r2SCAN+rVV10 with HSE06 band edges run on Ca(OH)2/PtSe2 heterobilayer (remark: this method failed a lab check: barrier for holes) finished: VBO (PtSe2 relative to Ca(OH)2) = 0.366 eV
r2SCAN+rVV10 with HSE06 band edges run on PtSSe/arsenene heterobilayer (remark: this method failed a lab check: barrier for holes) finished: VBO (arsenene relative to PtSSe) = 0.276 eV
r2SCAN+rVV10 with HSE06 band edges run on PtSe2/HfS2 heterobilayer (remark: this method failed a lab check: barrier for holes) finished: VBO (HfS2 relative to PtSe2) = -0.984 eV
r2SCAN+rVV10 with HSE06 band edges run on WSe2/ZrSe2 heterobilayer (remark: this method failed a lab check: barrier for holes) finished: VBO (ZrSe2 relative to WSe2) = -0.705 eV
r2SCAN+rVV10 with HSE06 band edges run on MoSe2/TiNBr heterobilayer (remark: unreliable, as it has next to no gap; this method failed a lab check: barrier for holes) finished: VBO (TiNBr relative to MoSe2) = -1.34 eV
r2SCAN+rVV10 with HSE06 band edges run on MoTeS/MoSeTe heterobilayer (remark: unreliable, as it has next to no gap; this method failed a lab check: barrier for holes) finished: VBO (MoSeTe relative to MoTeS) = 1.08 eV
r2SCAN+rVV10 with HSE06 band edges run on WS2/PtTe2 heterobilayer (remark: this method failed a lab check: barrier for holes) finished: VBO (PtTe2 relative to WS2) = 1.26 eV
r2SCAN+rVV10 with HSE06 band edges run on Sb2Te3/SnSe2 heterobilayer (remark: unreliable, as it has next to no gap; this method failed a lab check: barrier for holes) finished: VBO (SnSe2 relative to Sb2Te3) = -1.16 eV
r2SCAN+rVV10 with HSE06 band edges run on MoSeTe/Bi2Te2S heterobilayer (remark: unreliable, as it has next to no gap; this method failed a lab check: barrier for holes) finished: VBO (Bi2Te2S relative to MoSeTe) = -0.614 eV